According to optPBE-vdW, MgZn3S2Te2 [Pmm2] has a unit cell volume of 205.9 Å³ and a number of formula units Z of 1.
According to r2SCAN-L, Ti4IrAu [P4/mmm] has a unit cell volume (6 atoms) of 97.85 Å³.
At the SevenNet-0 (machine-learned potential) level, Sc3Co4Hg [R-3m] shows a unit cell volume (hexagonal axes) of 368.5 Å³ and a number of formula units Z of 3.
According to mBEEF, NiCu [Pm-3m] has a unit cell volume of 21.89 Å³ and a number of atoms in the cell of 2.
At the EAM (force field) level, niobium [P63/mmc] shows a unit cell volume of 229.0 Å³ and a number of atoms in the cell of 12.
At the vdW-DF-C09 level, B2 cesium hydride shows a unit cell volume of 51.86 Å³ and a number of atoms in the cell of 2.
According to PBE+D3, BiSbTe3 [Cm] has a unit cell volume (Z = 4) of 677.6 Å³.
According to DFT (PBE), ThRuB2 [Pnma] has a unit cell volume of 216.3 Å³ and a number of formula units Z of 4.
At the r2SCAN-L level, Lu2GeSe [R-3m] shows a unit cell volume (hexagonal axes) of 280.1 Å³, a number of atoms in the cell of 12 and a volume per atom of 23.34 Å³.
At the SevenNet-0 (machine-learned potential) level, vanadium pentoxide [I4/mmm] shows a unit cell volume of 223.8 Å³ and a number of atoms in the cell of 14.
At the DFT-LDA level, MoRu2Co [P-6m2] shows a unit cell volume (Z = 1) of 51.85 Å³.
According to SevenNet-0 (machine-learned potential), PtPdZn2 [Pmmm] has a unit cell volume (4 atoms) of 58.49 Å³ and a volume per atom of 14.62 Å³.
According to PET-OMAD-S (machine-learned potential), TiAgCu2 [Fm-3m] has a unit cell volume (16 atoms) of 219.9 Å³.
At the HSE06 hybrid DFT level, Ba3W2O9 [R-3c] shows a unit cell volume (hexagonal axes, 84 atoms) of 1259 Å³.
At the PET-OMAD-S (machine-learned potential) level, SrCaZnN2 [I4mm] shows a unit cell volume (Z = 2) of 171.9 Å³.
At the r2SCAN meta-GGA level, V2Cr2Si [R-3m] shows a unit cell volume (hexagonal axes, Z = 3) of 188.7 Å³.